Computed values

Au3In with Pd on 5 of 18 Au sites and Sn on 1 of 6 In sites / r2SCAN meta-GGA / relative volume of formation -8.11 % / formation enthalpy -0.267 eV/atom / E_hull (compound itself excluded from the hull) -0.00033 eV/atom
orthorhombic copper dialuminide (CuAl2) (Immm) / GGA-PBEsol / minimum optical phonon frequency ω_min at the Γ point (imaginary modes negative) 146.6 1/cm / orientation-averaged linear thermal expansion coefficient α_L(300 K) 20.19 10⁻⁶/K / Grüneisen γ(300 K) 2.352 / heat capacity at constant pressure (300 K) 72.51 J/(mol K) / entropy at 298.15 K 93.75 J/(mol K) [measured: CuAl2 (I4/mcm): linear thermal expansion coefficient = 16.1 10⁻⁶/K, heat capacity = 73.56 J/(mol K) (290 to 373 K, mean over 17-100 C)]
orthorhombic Mg6Ni5Cu (Cmmm) / r2SCAN meta-GGA / energy above the ground-state hull 64 meV atom⁻¹ / cohesive energy 3.20 eV atom⁻¹ / density of states at the Fermi level 0.39 per eV per atom / band-structure Sommerfeld coefficient γ_band 11.0 mJ/(mol K²) / ρ_calc 4.98 g/cm3
monoclinic Ta2Nb4C3As3 (C2/c) / r2SCAN meta-GGA / energy above the ground-state hull 23 meV atom⁻¹ / cohesive energy 6.82 eV atom⁻¹ / density of states at the Fermi level 0.31 per eV per atom / band-structure Sommerfeld coefficient γ_band 8.9 mJ/(mol K²) / ρ_calc 9.61 g/cm3 / SOC-corrected formation energy -0.727 eV atom⁻¹
orthorhombic Sc3NiCu2 (Cmmm) / r2SCAN meta-GGA / energy above the ground-state hull 1 meV atom⁻¹ / cohesive energy 4.42 eV atom⁻¹ / density of states at the Fermi level 0.60 per eV per atom / band-structure Sommerfeld coefficient γ_band 8.52 mJ/(mol K²) / ρ_calc 5.38 g/cm3
anticotunnite cesium sulfide (Cs2S) / r2SCAN+rVV10 / molar heat capacity at constant volume at 50 K 47.7 J/(mol K) / molar heat capacity at constant volume at 100 K 64.5 J/(mol K) / molar heat capacity at constant volume at 200 K 71.7 J/(mol K) / molar heat capacity at constant volume at 298 K 73.5 J/(mol K) / molar heat capacity at constant volume at 600 K 74.4 J/(mol K) / molar heat capacity at constant volume at 1000 K 74.7 J/(mol K)
orthorhombic ordered MoSn1.5Si0.5 (Fmm2) / PBEsol+DMFT / Sommerfeld coefficient 3.534 mJ/(mol K²)
MnTiSe4 (C2/m) / r2SCAN+rVV10 / energy above the ground-state hull 26 meV atom⁻¹ / cohesive energy 4.17 eV atom⁻¹ / density of states at the Fermi level 0.28 per eV per atom / band-structure Sommerfeld coefficient γ_band 3.96 mJ/(mol K²) / ρ_calc 5.37 g/cm3